With DFT-r2SCAN, we obtain for HfZr2TiN (space group P4/mmm) a mean net atomic charge of Hf from Bader analysis of -0.48 e, a mean net atomic charge of Zr from Bader analysis of 0.83 e, a mean net atomic charge of Ti from Bader analysis of 0.82 e and a mean net atomic charge of N from Bader analysis of -1.99 e.
Calculations on BaCaVO(PO4)2 (space group P2_1/c) with r2SCAN+U yield a mean net atomic charge of Ba from Bader analysis of 1.73 e, a mean net atomic charge of Ca from Bader analysis of 1.65 e, a mean net atomic charge of V from Bader analysis of 2.18 e, a mean net atomic charge of P from Bader analysis of 3.86 e and a mean net atomic charge of O from Bader analysis of -1.48 e.
With r2SCAN+rVV10, we obtain for 6R-TaSe2 (space group R3m) a mean net atomic charge of Ta from Bader analysis of 1.67 e and a mean net atomic charge of Se from Bader analysis of -0.84 e.
With DFT-r2SCAN, we obtain for Y2Os2Ge2B (space group C2/m) a mean net atomic charge of Y from Bader analysis of 1.76 e, a mean net atomic charge of Os from Bader analysis of -1.16 e, a mean net atomic charge of Ge from Bader analysis of -0.41 e and a mean net atomic charge of B from Bader analysis of -0.38 e.
Calculations on Ta2Ru3Pt2 (space group C2/m) with DFT-r2SCAN yield a mean net atomic charge of Ta from Bader analysis of 1.49 e, a mean net atomic charge of Ru from Bader analysis of -0.36 e and a mean net atomic charge of Pt from Bader analysis of -0.96 e.
Calculations on PbCo2SbO6 (space group R3) with r2SCAN+U yield a mean net atomic charge of Pb from Bader analysis of 1.51 e, a mean net atomic charge of Co from Bader analysis of 1.43 e, a mean net atomic charge of Sb from Bader analysis of 2.97 e and a mean net atomic charge of O from Bader analysis of -1.22 e.
With r2SCAN+rVV10, we obtain for Na4BaSb2 (space group R-3m) a mean net atomic charge of Na from Bader analysis of 0.77 e, a mean net atomic charge of Ba from Bader analysis of 1.29 e and a mean net atomic charge of Sb from Bader analysis of -2.18 e.
Calculations on Y3AsO6 (space group Cmc2_1) with DFT-r2SCAN yield a mean net atomic charge of Y from Bader analysis of 2.24 e, a mean net atomic charge of As from Bader analysis of 1.70 e and a mean net atomic charge of O from Bader analysis of -1.40 e.
Calculations on Cs2PtICl3 (space group Amm2) with r2SCAN+rVV10 yield a mean net atomic charge of Cs from Bader analysis of 0.86 e, a mean net atomic charge of Pt from Bader analysis of 0.40 e, a mean net atomic charge of I from Bader analysis of -0.34 e and a mean net atomic charge of Cl from Bader analysis of -0.59 e.
With DFT-r2SCAN, we obtain for KAlP4O12 (space group C2/m) a mean net atomic charge of K from Bader analysis of 0.91 e, a mean net atomic charge of Al from Bader analysis of 2.63 e, a mean net atomic charge of P from Bader analysis of 3.89 e and a mean net atomic charge of O from Bader analysis of -1.59 e.
With DFT-r2SCAN, we obtain for Sr2PdZn3Sn4 (space group P-4m2) a mean net atomic charge of Sr from Bader analysis of 1.41 e, a mean net atomic charge of Pd from Bader analysis of -0.81 e, a mean net atomic charge of Zn from Bader analysis of -0.17 e and a mean net atomic charge of Sn from Bader analysis of -0.37 e.
With DFT-r2SCAN, we obtain for Ba3Rh2Zn4 (space group C2/m) a mean net atomic charge of Ba from Bader analysis of 1.15 e, a mean net atomic charge of Rh from Bader analysis of -1.13 e and a mean net atomic charge of Zn from Bader analysis of -0.29 e.
Calculations on La3Mg3IrPd2 (space group P-62m) with DFT-r2SCAN yield a mean net atomic charge of La from Bader analysis of 1.30 e, a mean net atomic charge of Mg from Bader analysis of 1.32 e, a mean net atomic charge of Ir from Bader analysis of -3.60 e and a mean net atomic charge of Pd from Bader analysis of -2.13 e.
With DFT-r2SCAN, we obtain for SiO2 (space group C2/c) a mean net atomic charge of Si from Bader analysis of 3.37 e and a mean net atomic charge of O from Bader analysis of -1.68 e.
With r2SCAN+rVV10, we obtain for PdAu2Te6 (space group P-31m) a mean net atomic charge of Pd from Bader analysis of -0.15 e, a mean net atomic charge of Au from Bader analysis of -0.29 e and a mean net atomic charge of Te from Bader analysis of 0.12 e.
Calculations on rock-salt ZnO with DFT-r2SCAN yield a mean net atomic charge of Zn from Bader analysis of 1.34 e and a mean net atomic charge of O from Bader analysis of -1.34 e.
With DFT-r2SCAN, we obtain for La2W2O9 (space group P-1) a mean net atomic charge of La from Bader analysis of 2.27 e, a mean net atomic charge of W from Bader analysis of 3.07 e and a mean net atomic charge of O from Bader analysis of -1.19 e.
With DFT-r2SCAN, we obtain for AgMg(CO3)2 (space group P-1) a mean net atomic charge of Ag from Bader analysis of 1.11 e, a mean net atomic charge of Mg from Bader analysis of 1.78 e, a mean net atomic charge of C from Bader analysis of 2.39 e and a mean net atomic charge of O from Bader analysis of -1.28 e.
With DFT-r2SCAN, we obtain for Lu2O2(SO4) (space group C2/c) a mean net atomic charge of Lu from Bader analysis of 2.25 e, a mean net atomic charge of S from Bader analysis of 4.11 e and a mean net atomic charge of O from Bader analysis of -1.43 e.
With DFT-r2SCAN, we obtain for FeRhIr3B3 (space group Pmmm) a mean net atomic charge of Fe from Bader analysis of 0.69 e, a mean net atomic charge of Rh from Bader analysis of -0.38 e, a mean net atomic charge of Ir from Bader analysis of -0.35 e and a mean net atomic charge of B from Bader analysis of 0.25 e.
With r2SCAN+rVV10, we obtain for C18H30Ag6N4O18S2 (space group P-1) a mean net atomic charge of Ag from Bader analysis of 0.61 e, a mean net atomic charge of C from Bader analysis of 0.42 e, a mean net atomic charge of O from Bader analysis of -1.29 e, a mean net atomic charge of N from Bader analysis of -1.10 e, a mean net atomic charge of H from Bader analysis of 0.32 e and a mean net atomic charge of S from Bader analysis of 3.38 e.
Calculations on Mo3Cr5 (space group Cmmm) with DFT-r2SCAN yield a mean net atomic charge of Mo from Bader analysis of -0.30 e and a mean net atomic charge of Cr from Bader analysis of 0.18 e.
Calculations on HfRh5Zn4 (space group P4/mmm) with DFT-r2SCAN yield a mean net atomic charge of Hf from Bader analysis of 1.68 e, a mean net atomic charge of Rh from Bader analysis of -0.68 e and a mean net atomic charge of Zn from Bader analysis of 0.43 e.
Calculations on ScZrN2 (space group R-3m) with DFT-r2SCAN yield a mean net atomic charge of Sc from Bader analysis of 1.80 e, a mean net atomic charge of Zr from Bader analysis of 2.08 e and a mean net atomic charge of N from Bader analysis of -1.94 e.